{"compound": "Sc3Pt4In", "space_group": "R-3m, no. 166", "method": "r2SCAN meta-GGA", "calculated energy gap [eV]": 0.0}
{"compound": "mawbyite (PbFe2(AsO4)2(OH)2)", "method": "r²SCAN+U", "vibrational free energy at 50 K [meV atom⁻¹]": 97, "vibrational free energy at 100 K [meV atom⁻¹]": 95, "vibrational free energy at 200 K [meV atom⁻¹]": 86, "vibrational free energy at 298 K [meV atom⁻¹]": 70, "vibrational free energy at 600 K [meV atom⁻¹]": -13, "vibrational free energy at 1000 K [meV atom⁻¹]": -174}
{"compound": "YAlGeO5", "space_group": "Pbam, no. 55", "system": "bismuth on the germanium site (Bi(Ge)), site fraction 1/4", "method": "r2SCAN meta-GGA", "energy of substitution [eV]": 4.6}
{"compound": "alpha-CaH2", "method": "r²SCAN, harmonic", "frequency of the lowest-lying optic mode at the Brillouin-zone centre (r²SCAN, imaginary taken as negative) [cm⁻¹]": 123, "highest Γ-point phonon frequency without LO-TO splitting (r2SCAN) [cm⁻¹]": 1168, "lowest phonon frequency at cell-doubling wave vectors from r2SCAN (negative values denote imaginary modes) [cm⁻¹]": 86, "frequency of the most unstable phonon mode from r2SCAN (negative, or 0 if all modes are stable) [cm⁻¹]": 0, "maximum phonon frequency (r2SCAN) [cm⁻¹]": 1204, "average phonon frequency (r2SCAN) [cm⁻¹]": 647}
{"compound": "Ba3NbF10", "space_group": "Cmcm, no. 63", "method": "r2SCAN meta-GGA", "elastic shear modulus [GPa]": 28.2, "Young's modulus E [GPa]": 74.2, "Poisson's ratio ν": 0.32, "mass density [g cm⁻³]": 5.26, "B [GPa]": 67.2, "elastic anisotropy index Aᵁ": 0.07}
{"compound": "Sr2Bi2Se5", "space_group": "P-3m1, no. 164", "method": "HSE06 hybrid DFT", "calculated energy gap [eV]": 1.4}
{"compound": "Sc7SiS5", "space_group": "Cmcm, no. 63", "system": "neutral silicon-site vacancy (V(Si)), Si-rich limit", "method": "r2SCAN meta-GGA", "formation energy E_f [eV]": 2.6}
{"compound": "Mn4CuGaC2", "space_group": "P-6m2, no. 187", "method": "r2SCAN meta-GGA", "formation energy per atom [eV per atom]": -0.1}
{"compound": "Hf2FeCo2IrAl2", "space_group": "P-4m2, no. 115", "method": "r2SCAN meta-GGA", "magnitude of the Fe spin magnetic moment with spin-orbit coupling [Bohr magnetons]": 1.10}
{"compound": "SnGeTe2", "space_group": "Pm", "method": "r²SCAN+rVV10", "magnetic moment [Bohr magnetons per atom]": 0.0}
{"compound": "Ca2YSbO6", "space_group": "Pc, no. 7", "system": "evaluated at temperature T = 300 K", "method": "r2SCAN meta-GGA", "κL along a [W/(m·K)]": 1.4, "b-axis lattice thermal conductivity [W/(m·K)]": 1.6, "κL,c [W/(m·K)]": 1.5}
{"compound": "hexagonal InGaO3(0001) on an orthorhombic CsS(011) substrate", "method": "r²SCAN+rVV10", "ideal work of separation (W_sep) [J/m²]": 0.79, "shortest interfacial contact distance [angstrom]": 2.33, "interface dipole barrier [eV]": 1.71}
{"compound": "BaAl4Se7", "space_group": "Pc, no. 7", "method": "r²SCAN+rVV10", "upper limit of the phonon spectrum [cm⁻¹]": 440, "highest zone-centre LO frequency [cm⁻¹]": 440, "mean phonon frequency [cm⁻¹]": 193, "equivalent Debye temperature for the first phonon frequency moment [K]": 370, "largest frequency gap in the phonon band structure [cm⁻¹]": 69, "zero-point vibrational energy (ZPVE) [meV atom⁻¹]": 35.9}
{"compound": "Ni2RuPdAl4", "space_group": "R-3m, no. 166", "method": "r2SCAN meta-GGA", "Ni 3d PDOS at EF (states/eV/Ni atom)": 0.61, "Ru 4d PDOS at EF (states/eV/Ru atom)": 0.64, "Pd 4d PDOS at EF (states/eV/Pd atom)": 0.37, "Al 3p PDOS at EF (states/eV/Al atom)": 0.26}
{"compound": "K2Ag4S3", "space_group": "C2/m, no. 12", "system": "barium on the potassium site (Ba(K)), Wyckoff position 4i (0.17, 0, 0.34), at the chemical potential limit that most favours the defect", "method": "r²SCAN with HSE06 band edges", "defect formation energy of the +1 charge state for EF at the valence band edge [eV]": 0.17, "defect formation energy of the 0 charge state for EF at the valence band edge [eV]": 1.02}
{"compound": "amorphous Sn0.49Zn0.35In0.16O1.57", "method": "r²SCAN with HSE06's shift", "remark": "a learned potential made the glass", "index of refraction (n) for 633 nm light": 2.087}
{"compound": "Rb7O2BrCl2", "space_group": "Imm2", "method": "HSE06 hybrid DFT", "calculated minimum direct band gap [eV]": 2.15, "calculated fundamental gap including spin–orbit effects [eV]": 2.03}
{"compound": "C14H12S6", "space_group": "C2/c, no. 15", "method": "r²SCAN + spin-orbit coupling", "valence-band spin splitting [meV]": 0.00, "spin-splitting parameter α of the valence band [eV Å]": 0.00, "conduction-band spin splitting [meV]": 0.00, "spin-splitting strength α in the conduction band [eV Å]": 0.00}
{"compound": "Ni9AlB8", "space_group": "Cmcm, no. 63", "method": "r2SCAN meta-GGA", "Ni 3d PDOS at EF (states/eV/Ni atom)": 0.65, "Al 3p PDOS at EF (states/eV/Al atom)": 0.15, "B 2p PDOS at EF (states/eV/B atom)": 0.23}
{"compound": "ZrNbMo", "space_group": "Imma, no. 74", "method": "r2SCAN meta-GGA", "Nb quadrupolar coupling constant CQ (absolute value) [MHz]": 13.5, "highest Nb NQR frequency [MHz]": 2.21, "principal component of the electric field gradient at the molybdenum site [×10²¹ V/m²]": 5.88, "asymmetry parameter of the electric field gradient at Mo": 0.05, "Mo quadrupolar coupling constant CQ (absolute value) [MHz]": 3.13, "highest Mo NQR frequency [MHz]": 0.938}
{"compound": "NaCaUBr6", "space_group": "P-31c, no. 163", "method": "r²SCAN+U", "U 6d orbital occupancy per atom": 1.7, "U 5f orbital occupancy per atom": 3.2, "centroid of the occupied U 5f PDOS (E_VBM = 0) [eV]": -0.08, "Br 4p orbital occupancy per atom": 5.5, "centroid of the occupied Br 4p PDOS (E_VBM = 0) [eV]": -3.33}
{"compound": "CuMnO3", "space_group": "P-1, no. 2", "method": "r²SCAN+U", "bulk modulus B0 [GPa]": 177}
{"compound": "cubic SrO(100)/hexagonal Sc2O2S(0001) interface", "method": "r²SCAN+rVV10 with HSE06 band edges", "hole barrier from SrO into Sc2O2S [eV]": -0.253, "electron barrier from Sc2O2S into SrO [eV]": 1.28}
{"compound": "CaGa2TiO6", "space_group": "R3, no. 146", "method": "r²SCAN+D3(BJ)-ATM", "remark": "doubtful", "hole eff. mass (directional harmonic avg.) [mₑ]": 3.016}